rhombohedral Ga₃Al₂Sb₅ [R3m, no. 160] by PBE -> unit cell volume (hexagonal axes) 903.3 Å³, number of formula units Z 3
Sb2O3 [P42/mcm] by PBE -> volume of the conventional unit cell (10 atoms) 157.9 Å³
Na2BaSiSe4 [I-42m] by HSE06 -> unit cell volume 452.4 Å³, number of formula units Z 2
KLa2I5 [I4/mcm] by r²SCAN+rVV10 -> cell volume (32 atoms) 1189 Å³
orthorhombic W₂Mo₄RuIr [Pmmm, no. 47] by r²SCAN -> cell volume (Z = 1) 122.8 Å³
triclinic Cu₃AgCd₂Ge₂Se₄Te₄ [P1, no. 1] by PBEsol -> unit cell volume (Z = 1) 414.4 Å³, volume per atom 25.90 Å³
cubic NaHg [Pm3̄m, no. 221] by PET-OMAD-S (machine-learned potential) -> unit-cell volume (2 atoms) 48.78 Å³
rhombohedral In₂Ga₂AlSb₅ [R3m, no. 160] by PET-OMAD-S (machine-learned potential) -> unit cell volume (hexagonal axes) 931.3 Å³, number of formula units Z 3, volume per atom 31.04 Å³
rhombohedral Y₂Mg₂Si₂Te [R3m, no. 160] by r²SCAN+rVV10 -> cell volume (hexagonal axes) 545.6 Å³, number of formula units Z 3
monoclinic MgCdSn₂Si₄O₁₂ [C2, no. 5] by MACE-MPA-0 (machine-learned potential) -> unit cell volume 508.6 Å³, number of formula units Z 2, volume per atom 12.72 Å³
calcite-type VBO₃ [R3̄c, no. 167] by revPBE+D3 -> unit cell volume (hexagonal axes) 268.5 Å³, number of formula units Z 6
monoclinic Fe₃Co₂Ni₇ [P2/m, no. 10] by MACE-MPA-0 (machine-learned potential) -> conventional cell volume 134.4 Å³, number of atoms in the cell 12, volume per atom 11.20 Å³
orthorhombic Zn₃CdSe₄ [Amm2, no. 38] by vdW-DF-cx -> unit cell volume 415.5 Å³, number of formula units Z 2
monoclinic In₄NSb₃ [Cm, no. 8] by PET-OMat-S (machine-learned potential) -> unit-cell volume (16 atoms) 485.3 Å³, volume per atom 30.33 Å³
tetragonal Cs₆Po₂BrCl [P4mm, no. 99] by r²SCAN+rVV10 -> unit cell volume (10 atoms) 513.2 Å³
tetragonal Ag₄Sn [I4/m, no. 87] by r²SCAN -> unit-cell volume 184.7 Å³, number of formula units Z 2